Computed values

| compound | space group | theory | result |
|---|---|---|---|
| chromium germanium telluride (CrGeTe$_3$) | R$\bar{3}$ | DFT-r2SCAN | energy barrier for interlayer sliding 0.81 meV Å⁻²; interlayer slip barrier (harder-to-shear interface if there are two) 0.81 meV Å⁻² |
| V$_2$MoB$_6$ | P6/mmm | DFT-r2SCAN | absorptive part of the interband relative permittivity at 0.5 eV 47; absorptive part of the interband relative permittivity at 0.75 eV 40; absorptive part of the interband relative permittivity at 1 eV 65; absorptive part of the interband relative permittivity at 1.25 eV 52; absorptive part of the interband relative permittivity at 1.5 eV 36; absorptive part of the interband relative permittivity at 2 eV 14 |
| Ba$_2$In$_5$P$_5$ | Pnma | r²SCAN+rVV10 | bulk modulus B 53 GPa |
| Mg$_6$Pt$_2$In | Immm | DFT-r2SCAN | electronic density of states N(E$_F$) with SO coupling 0.41 per eV per atom |